Calculated properties

r²SCAN run on Al3GaBSb5 (R3m) finished: lowest optical phonon at the zone centre (negative if imaginary) = 38.01 cm⁻¹